Computed values

Calculations on Ag1 Ca1 Ga6 (space group P4/mmm) with r²SCAN yield a real part of the relative permittivity at 633 nm of -6.5 and an ε$_2$ at 633 nm of 23.
With r²SCAN, we obtain for LaPt2CuZn (space group I-4m2) a real part of the relative permittivity at 633 nm of -0.22 and an ε$_2$ at 633 nm of 14.
Calculations on Au2PdAl (space group P4/mmm) with r²SCAN yield a real part of the relative permittivity at 633 nm of -1.6 and an ε$_2$ at 633 nm of 14.
Calculations on Ga1 In1 La1 Mg2 (space group I4mm) with r²SCAN yield a real part of the relative permittivity at 633 nm of -3.0 and an ε$_2$ at 633 nm of 20.
Calculations on Ir3 Sc4 Zn1 (space group R$\bar{3}$m) with r²SCAN yield a real part of the relative permittivity at 633 nm of -6.8 and an ε$_2$ at 633 nm of 13.
With r²SCAN+rVV10, we obtain for Ba6 Br2 S3 Se1 (space group C2/m) a real part of the relative permittivity at 633 nm of 1.3 and an ε$_2$ at 633 nm of 0.32.
With r²SCAN+rVV10, we obtain for Bi1 Rh1 Y2 (space group P2$_1$/m) a real part of the relative permittivity at 633 nm of 4.1 and an ε$_2$ at 633 nm of 18.
Calculations on B1 Er1 Fe4 (space group P6/mmm) with r²SCAN yield a real part of the relative permittivity at 633 nm of -3.3 and an ε$_2$ at 633 nm of 23.
Calculations on Bi2 Mo1 Ti5 (space group I4/mmm) with r²SCAN yield a real part of the relative permittivity at 633 nm of 5.2 and an ε$_2$ at 633 nm of 25.
Calculations on La2Pd4AgGa3 (space group P-4m2) with r²SCAN yield a real part of the relative permittivity at 633 nm of -6.2 and an ε$_2$ at 633 nm of 10.
With r²SCAN, we obtain for Fe3PdN (space group Pm-3m) a real part of the relative permittivity at 633 nm of 4.1 and an ε$_2$ at 633 nm of 16.
Calculations on Er1 Ga1 Zn1 (space group P6$_3$mc) with r²SCAN yield a real part of the relative permittivity at 633 nm of -8.3 and an ε$_2$ at 633 nm of 27.
With r²SCAN, we obtain for Fe6GeSi (space group P4/mmm) an ε$_2$ at 633 nm of 19.
With r²SCAN, we obtain for In3 La2 Zn2 (space group Cmcm) a real part of the relative permittivity at 633 nm of -0.66 and an ε$_2$ at 633 nm of 27.
Calculations on Au (space group R$\bar{3}$m) with r²SCAN yield a real part of the relative permittivity at 633 nm of -9.3 and an ε$_2$ at 633 nm of 3.3.
With r²SCAN, we obtain for Ba2MoN3 (space group Cmce) a real part of the relative permittivity at 633 nm of 3.9 and an ε$_2$ at 633 nm of 1.7.
With r²SCAN, we obtain for As1 Ge1 Sc4 Se2 (space group P2/m) a real part of the relative permittivity at 633 nm of 6.9 and an ε$_2$ at 633 nm of 12.
Calculations on Ca2 Rh2 Zn3 (space group C2/m) with r²SCAN yield a real part of the relative permittivity at 633 nm of -6.0 and an ε$_2$ at 633 nm of 12.
Calculations on Ca1 Ir1 Sn1 (space group P4/nmm) with r²SCAN yield a real part of the relative permittivity at 633 nm of 2.0 and an ε$_2$ at 633 nm of 17.
Calculations on Mg2 Ni1 Ru1 Sb2 (space group Ibam) with r²SCAN yield a real part of the relative permittivity at 633 nm of 4.2 and an ε$_2$ at 633 nm of 9.8.
With r²SCAN, we obtain for Co1 Mo1 Ti1 V1 (space group F$\bar{4}$3m) a real part of the relative permittivity at 633 nm of -0.16 and an ε$_2$ at 633 nm of 52.
With r²SCAN, we obtain for Ba3 Ga3 Ge2 (space group Cmcm) a real part of the relative permittivity at 633 nm of 5.6 and an ε$_2$ at 633 nm of 15.
Calculations on C3 N1 O3 Ti8 (space group R$\bar{3}$m) with r²SCAN yield a real part of the relative permittivity at 633 nm of -4.2 and an ε$_2$ at 633 nm of 14.
With r²SCAN, we obtain for Hf8AgZn3 (space group P4/mmm) a real part of the relative permittivity at 633 nm of 6.7 and an ε$_2$ at 633 nm of 20.